DFT results

| formula | symmetry | system | theory | remark | result | experiment |
|---|---|---|---|---|---|---|
| Ba5P4 | Cmce | - | HSE06 with spin–orbit coupling | - | undoped Seebeck coefficient (a, 900 K) 88 μV/K; undoped Seebeck coefficient (b, 900 K) 271 μV/K; undoped Seebeck coefficient (c, 900 K) 525 μV/K | - |
| WReB4 | Pmmn | - | r²SCAN | - | theoretical band gap 0.00 eV | - |
| InPS3Se | P1 | - | PET-OMat-S (machine-learned potential) | without LO-TO splitting | highest zone-center phonon frequency 523 cm⁻¹ | - |
| PdSi(101) contact to cubic ZnS(110), coincidence cell 2 | - | - | r2SCAN+rVV10 with HSE06 band edges | this method failed a lab check: a barrier's change between two metals on one substrate | electron barrier 1.73 eV; hole barrier 1.67 eV | - |
| C13H15N3O3 | Cc | - | r2SCAN+rVV10 | - | electron mass (at 17° from c) 4.2 m_e; electron mass (along b) 12 m_e; electron mass (at 17° from the normal to the bc plane) 16 m_e | - |
| SbBO3 | Cc | - | r2SCAN+rVV10 | without LO-TO splitting | highest zone-center phonon frequency 1250 cm⁻¹ | - |
| cadmium tin diphosphide chalcopyrite | - | +4.5% shear strain between [110] and [001] | LDA | doubtful: the gap is so narrow that the bands may be crossed or inverted | theoretical band gap 0.09 eV | unstrained CdSnP2 (chalcopyrite, I-42d): band gap 1.17 eV |
| CsCaTmCl6 | P312 | - | r2SCAN+rVV10 | - | quadrupole coupling size (Ca) 0.320 MHz; highest NQR line (Ca) 0.069 MHz; field gradient Vzz (Cl) 2.98 ×10²¹ V/m²; field gradient's asymmetry (Cl) 0.93; quadrupole coupling size (Cl) 5.88 MHz; highest NQR line (Cl) 3.34 MHz | - |
| CaLuCuSeS2 | Cmcm | - | r²SCAN | - | mean Bader basin volume (Ca) 14.0 Å³; mean Bader basin volume (Lu) 13.7 Å³; mean Bader basin volume (Cu) 13.2 Å³; mean Bader basin volume (Se) 29.4 Å³; mean Bader basin volume (S) 28.4 Å³ | - |
| Mn2FeGa | Imm2 | (110) surface | r²SCAN | - | work function 4.17 eV | - |
| Pd4PtCu3 | Immm | - | r²SCAN | - | mean Bader charge (Pd) -0.09 e; mean Bader charge (Pt) -0.38 e; mean Bader charge (Cu) 0.25 e | - |
| SiC | - | Zr migration by the interstitial mechanism, 4H, charge 0, unpaired electrons: 2 | RPA+ on r2SCAN's orbitals | If the spin changes on the way, to 0 unpaired electrons, the barrier in r2SCAN could be as low as 1.45 eV; If the spin changes on the way, to 0 unpaired electrons, the barrier in HSE06 could be as low as 1.50 eV; this method missed its lab check | migration barrier (within the (0 0 1) plane) 2.10 eV | - |
| CoSc2O4 | Fd-3m | - | r2SCAN+U | - | mean Bader charge (Co) 1.39 e; mean Bader charge (Sc) 2.07 e; mean Bader charge (O) -1.38 e | - |
| half-Heusler TiCoAs | F-43m | at 300 K | r²SCAN | - | cubic forces at classical thermal displacements percent of harmonic 12; four phonon percent of heat carrying phonons scattering 6; tunnelling percent of conductivity 0.00 | - |
| ZrN on top of AlP(001) | - | - | r²SCAN | - | interface energy 1.56 J/m² | - |
| Na2MoO2F4 | P2_1/c | - | r²SCAN | - | mean longitudinal polar phonon 48 meV | - |
| HfVB4 | P6/mmm | (10-12) surface | r²SCAN | - | surface energy 2.48 J/m² | - |
| TiAg2 | P4/nmm | - | r²SCAN | - | absorption of a small sphere in water (400 to 700 nm) 17 μm²/μm³; absorption of a small sphere in water (700 to 1350 nm) 4.5 μm²/μm³ | - |
| otavite (CdCO3) | R-3c | - | optB86b-vdW | - | net magnetic moment 0.00 μB per atom | - |
| monolayer GaTe supported on Rh(111) | - | - | r2SCAN+rVV10 | - | unrelaxed work of separation 1.465 J/m²; spacing 2.357 Å; work function of the contact 5.266 eV; change of vacuum level on adding the sheet -0.871 eV | - |
| YScNbN3 | P3m1 | - | r²SCAN | - | density 6.20 g/cm³; energy above competing phases 140 meV/atom; cohesive energy 6.59 eV/atom; states at Fermi level 0.21 per eV per atom | - |
| TeAsI | P6_3mc | - | MACE-MPA-0+D3(BJ) (machine-learned potential) | without LO-TO splitting | highest zone-center phonon frequency 248 cm⁻¹ | - |
| Na6IF12 | R-3 | - | r²SCAN | - | net magnetic moment 0.05 μB per atom | - |
| Rb2AlF5 | P4/mmm | - | HSE06 | - | theoretical band gap 8.33 eV | - |
| YAlSi | Cmcm | - | r2SCAN with spin–orbit coupling | The undoped crystal's own electrons and holes change the coefficient by 10 μV/K or more up to 10²¹ per cm³ at 300 K, up to 10²¹ at 600 K and up to 10²¹ at 900 K, and the second set's often at heavier doping and lower temperature too. Those values hang on the overlap, and on giving electrons and holes the same relaxation time. r2SCAN can close a real gap | undoped Seebeck coefficient with scattering by density of states (300 K) 5 μV/K; undoped Seebeck coefficient with scattering by density of states (600 K) 3 μV/K; undoped Seebeck coefficient with scattering by density of states (900 K) -1 μV/K | - |
| CdTlSbTe | R3m | - | r²SCAN | - | density of states within about 0.2 eV of the Fermi level 0.031 states/eV per atom | - |
| GaSe2 | P-1 | - | r2SCAN with spin–orbit coupling | The undoped crystal's own electrons and holes change the coefficient by 10 μV/K or more up to 10¹⁸ per cm³ at 600 K and up to 10¹⁹ at 900 K, and the second set's often at heavier doping and lower temperature too. Those values, of which some even have their sign reversed, hang on the gap, and on giving electrons and holes the same relaxation time. r2SCAN usually makes a gap too narrow. HSE06 gives these bands a gap of 1.34 eV | undoped conductivity over relaxation time (600 K) 0.0077 ×10¹⁸ per Ω m s; undoped conductivity over relaxation time (900 K) 0.15 ×10¹⁸ per Ω m s | - |
| Ca4P2O | I4/mmm | - | r²SCAN | - | mean longitudinal polar phonon 38 meV | - |
| Sr6Hg4Sn3Ge | C2 | - | PBEsol | - | density 6.723 g/cm³; mean distance to the nearest neighbour 3.045 Å; lattice constant a 6.505 Å; lattice constant b 20.55 Å; lattice constant c 6.505 Å; β of the conventional cell 93.60 ° | - |
| Mg6AuIn2 | P-62m | - | r²SCAN | - | plasma frequency 5.26 eV; rms Fermi velocity 8.01 ×10⁵ m/s; resistivity times mean free path 15.4 ×10⁻¹⁶ Ω m²; lowest plasma frequency 4.76 eV; highest plasma frequency 6.14 eV; resistivity times mean free path along best axis 12.4 ×10⁻¹⁶ Ω m² | - |
| ordered Sc0.6In0.4N | C2/m | - | PBEsol | - | bulk modulus 198 GPa | - |
| caesium hexafluorogermanate | Fm-3m | n-type conduction | HSE06 with spin–orbit coupling | - | Seebeck coefficient at 900 K (doping 1e+18 per cm³) -562 μV/K; Seebeck coefficient at 900 K (doping 1e+19 per cm³) -365 μV/K; Seebeck coefficient at 900 K (doping 1e+20 per cm³) -179 μV/K | - |